delafossite CoCuO2 (R-3m), at 600 K
functional: r2SCAN+U
lattice thermal conductivity: 48 W m⁻¹ K⁻¹
κ_lat without phonon-isotope scattering: 49 W m⁻¹ K⁻¹
lattice thermal conductivity κL for 100 nm grains: 27 W m⁻¹ K⁻¹
thermal diffusivity of the lattice: 13 mm²/s
constant-volume volumetric heat capacity ρc_v: 3.82 MJ/(m³ K)
heat-capacity-weighted anharmonic phonon linewidth as a percentage of frequency: 4.0

La2CoPtO6 (P21/c), at 600 K
functional: r2SCAN+U
κL,a: 2.6 W m⁻¹ K⁻¹
κ_lat (b axis): 2.2 W m⁻¹ K⁻¹
c-axis lattice thermal conductivity: 2.5 W m⁻¹ K⁻¹

ScCsGeS3 (P21/m), at 600 K
functional: r2SCAN+rVV10
lattice thermal conductivity: 0.96 W m⁻¹ K⁻¹
κ_lat without phonon-isotope scattering: 0.96 W m⁻¹ K⁻¹
lattice thermal conductivity κL for 100 nm grains: 0.84 W m⁻¹ K⁻¹
thermal diffusivity of the lattice: 0.63 mm²/s
constant-volume volumetric heat capacity ρc_v: 1.52 MJ/(m³ K)
heat-capacity-weighted anharmonic phonon linewidth as a percentage of frequency: 6.6

NiSiB2O6 (R-3), at 300 K
functional: r2SCAN+U
lattice thermal conductivity: 24 W m⁻¹ K⁻¹
κ_lat without phonon-isotope scattering: 24 W m⁻¹ K⁻¹
lattice thermal conductivity κL for 100 nm grains: 14 W m⁻¹ K⁻¹
thermal diffusivity of the lattice: 8.2 mm²/s
constant-volume volumetric heat capacity ρc_v: 2.88 MJ/(m³ K)
heat-capacity-weighted anharmonic phonon linewidth as a percentage of frequency: 0.76

Rb2Mn3Se4 (Ibam), at 300 K
functional: r2SCAN+rVV10
lattice thermal conductivity: 1.4 W m⁻¹ K⁻¹
κ_lat without phonon-isotope scattering: 1.4 W m⁻¹ K⁻¹
lattice thermal conductivity κL for 100 nm grains: 1.2 W m⁻¹ K⁻¹
thermal diffusivity of the lattice: 0.96 mm²/s
constant-volume volumetric heat capacity ρc_v: 1.47 MJ/(m³ K)
heat-capacity-weighted anharmonic phonon linewidth as a percentage of frequency: 1.6

ZnCa2PN (P21/m), at 600 K
functional: DFT (r2SCAN)
lattice thermal conductivity: 2.6 W m⁻¹ K⁻¹
κ_lat without phonon-isotope scattering: 2.7 W m⁻¹ K⁻¹
lattice thermal conductivity κL for 100 nm grains: 2.1 W m⁻¹ K⁻¹
thermal diffusivity of the lattice: 1.2 mm²/s
constant-volume volumetric heat capacity ρc_v: 2.14 MJ/(m³ K)
heat-capacity-weighted anharmonic phonon linewidth as a percentage of frequency: 3.8

FeCu3S4 (P-43m), at 300 K
functional: DFT (r2SCAN)
remark: metallic, and in good metals electrons carry most of the heat; the lattice part leaves out scattering by electrons, so may be too high
lattice thermal conductivity: 9.7 W m⁻¹ K⁻¹
κ_lat without phonon-isotope scattering: 9.9 W m⁻¹ K⁻¹
lattice thermal conductivity κL for 100 nm grains: 4.4 W m⁻¹ K⁻¹
thermal diffusivity of the lattice: 4.9 mm²/s
constant-volume volumetric heat capacity ρc_v: 1.99 MJ/(m³ K)
heat-capacity-weighted anharmonic phonon linewidth as a percentage of frequency: 1.6

Fe6Ge5 (C2/m), at 600 K
functional: DFT (r2SCAN)
remark: metallic, and in good metals electrons carry most of the heat; the lattice part leaves out scattering by electrons, so may be too high
lattice thermal conductivity: 1.6 W m⁻¹ K⁻¹
κ_lat without phonon-isotope scattering: 1.6 W m⁻¹ K⁻¹
lattice thermal conductivity κL for 100 nm grains: 1.5 W m⁻¹ K⁻¹
thermal diffusivity of the lattice: 0.53 mm²/s
constant-volume volumetric heat capacity ρc_v: 3.09 MJ/(m³ K)
heat-capacity-weighted anharmonic phonon linewidth as a percentage of frequency: 4.8

BiS2 (C2/m), at 300 K
functional: r2SCAN+rVV10
lattice thermal conductivity: 1.6 W m⁻¹ K⁻¹
κ_lat without phonon-isotope scattering: 1.6 W m⁻¹ K⁻¹
lattice thermal conductivity κL for 100 nm grains: 1.2 W m⁻¹ K⁻¹
thermal diffusivity of the lattice: 1.0 mm²/s
constant-volume volumetric heat capacity ρc_v: 1.60 MJ/(m³ K)
heat-capacity-weighted anharmonic phonon linewidth as a percentage of frequency: 4.3

Ca4SrP8 (C2/m), at 600 K
functional: DFT (r2SCAN)
lattice thermal conductivity: 2.1 W m⁻¹ K⁻¹
κ_lat without phonon-isotope scattering: 2.2 W m⁻¹ K⁻¹
lattice thermal conductivity κL for 100 nm grains: 1.7 W m⁻¹ K⁻¹
thermal diffusivity of the lattice: 1.2 mm²/s
constant-volume volumetric heat capacity ρc_v: 1.74 MJ/(m³ K)
heat-capacity-weighted anharmonic phonon linewidth as a percentage of frequency: 2.3

ReCr2O6 (P42/mnm), at 300 K
functional: r2SCAN+U
κL,a: 36 W m⁻¹ K⁻¹
κ_lat (b axis): 36 W m⁻¹ K⁻¹
c-axis lattice thermal conductivity: 44 W m⁻¹ K⁻¹

Fe2MgSr4O6S2 (P-4m2), at 600 K
functional: DFT (r2SCAN)
κL,a: 3.0 W m⁻¹ K⁻¹
κ_lat (b axis): 3.0 W m⁻¹ K⁻¹
c-axis lattice thermal conductivity: 1.3 W m⁻¹ K⁻¹

rocksalt ScS (Fm-3m), at 600 K
functional: DFT (r2SCAN)
remark: metallic, and in good metals electrons carry most of the heat; by r2SCAN, their part is 22 W/(m K) at 300 K; the lattice part leaves out scattering by electrons, so may be too high
lattice thermal conductivity: 16 W m⁻¹ K⁻¹
κ_lat without phonon-isotope scattering: 16 W m⁻¹ K⁻¹
lattice thermal conductivity κL for 100 nm grains: 8.5 W m⁻¹ K⁻¹
thermal diffusivity of the lattice: 7.2 mm²/s
constant-volume volumetric heat capacity ρc_v: 2.28 MJ/(m³ K)
heat-capacity-weighted anharmonic phonon linewidth as a percentage of frequency: 4.3

CrPt3O8 (P63mc), at 600 K
functional: DFT (r2SCAN)
lattice thermal conductivity: 15 W m⁻¹ K⁻¹
κ_lat without phonon-isotope scattering: 15 W m⁻¹ K⁻¹
lattice thermal conductivity κL for 100 nm grains: 8.9 W m⁻¹ K⁻¹
thermal diffusivity of the lattice: 4.7 mm²/s
constant-volume volumetric heat capacity ρc_v: 3.28 MJ/(m³ K)
heat-capacity-weighted anharmonic phonon linewidth as a percentage of frequency: 1.1